Simulation summary

MgFeO2 in P4/mmm, no. 123 by PBEsol+DMFT => largest lasting moment of a d shell in the paramagnet 3.838 μB, largest instantaneous moment of a d shell 3.858 μB
NaCuMnSe2 in P3m1, no. 156 by PBEsol+DMFT => largest lasting moment of a d shell in the paramagnet 4.777 μB, largest instantaneous moment of a d shell 4.800 μB
Sc2Co3Si in P63/mmc, no. 194 by PBEsol+DMFT => largest lasting moment of a d shell in the paramagnet 0.153 μB, largest instantaneous moment of a d shell 1.421 μB, mass enhancement of the quasiparticles 1.327
Ni3Cu3S8 in R-3m, neutral Ni vacancy, 28-atom cell by PBEsol+DMFT => largest lasting moment of a d shell in the paramagnet 0.162 μB, largest instantaneous moment of a d shell 1.135 μB
CoPt4 in I4/mmm, no. 139, +0.8% biaxial strain parallel to (001) by PBEsol+DMFT => largest lasting moment of a d shell in the paramagnet 1.340 μB, largest instantaneous moment of a d shell 1.800 μB, mass enhancement of the quasiparticles 2.076
TiRhCoTl in I-4m2, no. 119 by PBEsol+DMFT => largest lasting moment of a d shell in the paramagnet 0.723 μB, largest instantaneous moment of a d shell 1.565 μB, mass enhancement of the quasiparticles 2.024
Ru5Sn2Si in Fmmm, no. 69, in the Fe5Sn2Si lattice by PBEsol+DMFT => largest lasting moment of a d shell in the paramagnet 0.339 μB, largest instantaneous moment of a d shell 1.502 μB, mass enhancement of the quasiparticles 1.287
SRO327 (Sr3Ru2O7) in I4/mmm, no. 139, +2% biaxial strain parallel to (110) by PBEsol+DMFT => largest lasting moment of a d shell in the paramagnet 1.206 μB, largest instantaneous moment of a d shell 1.845 μB, mass enhancement of the quasiparticles 2.580
SrNi2TeO6 in R3, no. 146 by PBEsol+DMFT => largest lasting moment of a d shell in the paramagnet 1.890 μB, largest instantaneous moment of a d shell 1.923 μB
MnFe2Sn in R-3m, no. 166 by PBEsol+DMFT => largest lasting moment of a d shell in the paramagnet 3.015 μB, largest instantaneous moment of a d shell 3.284 μB
Nb8Ag in I4/mmm, no. 139 by PBEsol+DMFT => largest lasting moment of a d shell in the paramagnet 0.124 μB, largest instantaneous moment of a d shell 1.757 μB, mass enhancement of the quasiparticles 1.118
CoSnSi in F-43m, no. 216 by PBEsol+DMFT => largest lasting moment of a d shell in the paramagnet 0.085 μB, largest instantaneous moment of a d shell 1.310 μB, mass enhancement of the quasiparticles 1.176